DFT results

r²SCAN predicts that KNa3Ba4Mg4Ga4Se16 (C2) has a (e31,f²/ε)_max of 10.4 GPa.